First-principles data

compound	symmetry	theory	result
ScAcO3	#167	DD-r²SCANH with spin-orbit coupling	minimum direct energy gap less the fundamental gap with the dielectric-dependent hybrid DD-r²SCANH 0.00 eV
actinium oxybromide	#129	HSE	calculated lowest direct bandgap 5.37 eV
KMnCl4	#148	r²SCAN	highest magnetic moment on any atom 3.62 μ_B; magnetization 0.29 T; FM stabilisation energy against the most favourable competing order 1 meV per magnetic atom
VNbCN	#6	MACE-MPA-0 (machine-learned potential)	Debye temperature ΘD from the average sound velocity 609.9 K